Calculations on tetragonal MgZn5As4 (P-42m, #111) with PET-OMat-S (machine-learned potential) yield a conventional cell volume of 216.9 Å³ and a number of formula units Z of 1.
With r²SCAN+U, we obtain for monoclinic Be2CoMnO4 (Pc, #7) a conventional cell volume (16 atoms) of 148.8 Å³ and a volume per atom of 9.300 Å³.
With r²SCAN+rVV10, we obtain for hexagonal CsRbPd2F6 (P6_3/mmc, #194) a conventional cell volume of 338.4 Å³ and a number of formula units Z of 2.
With vdW-DF2, we obtain for half-Heusler HfPtSn a conventional cell volume (Z = 4) of 279.8 Å³.
With LAK, we obtain for rock-salt yttrium antimonide (Fm-3m, #225) a conventional cell volume of 248.8 Å³ and a number of formula units Z of 4.
Calculations on B19 MoPt with LDA yield a conventional cell volume of 58.61 Å³ and a number of formula units Z of 2.
With PBEsol, we obtain for Rh4Zn3Sb (I4/mmm) a conventional cell volume of 223.1 Å³ and a number of formula units Z of 2.
With r2SCAN, we obtain for Li3ReO5 (P21) a conventional cell volume (Z = 2) of 180.4 Å³.